Zr2SiC (P63/mmc, #194) by PBEsol → conventional cell volume (8 atoms) 126.3 Å³
Sc2Se2BrCl (Pmm2) by HSE06+D3 → conventional cell volume 147.7 Å³, number of formula units Z 1
Mg2SnSiN4 (I-42m) by r2SCAN → conventional cell volume (16 atoms) 193.0 Å³
LiAgC2 (P-6m2, #187) by PBEsol+D3(BJ) → conventional cell volume (4 atoms) 61.09 Å³, volume per atom 15.27 Å³
ordered MgSb1.5As0.5 (C2, #5) by LDA → conventional cell volume (12 atoms) 336.2 Å³, volume per atom 28.02 Å³
CsInSeTe (Fmmm) by PET-OMAD-S (machine-learned potential) → conventional cell volume 1125 Å³, number of atoms in the cell 32
TlAu3Se2 (P-3m1) by HSE06 → conventional cell volume (Z = 1) 175.7 Å³, volume per atom 29.28 Å³
Rb2MgSiO4 (I-42m, #121) by r2SCAN → conventional cell volume 253.6 Å³, number of formula units Z 2, volume per atom 15.85 Å³
Ag16Al16GeTe7S24 (P2, #3) by r2SCANh → conventional cell volume (Z = 1) 1482 Å³
K3MoN3 (C2/m, #12) by PBE → conventional cell volume 580.2 Å³, number of formula units Z 4
Zn2Sn2SbAs3 (C2, #5) by r2SCAN+rVV10 → conventional cell volume 422.9 Å³, number of formula units Z 2, volume per atom 26.43 Å³
CuNbO3 (R-3c, #167) by PBE → conventional cell volume (hexagonal axes) 338.4 Å³, number of atoms in the cell 30, volume per atom 11.28 Å³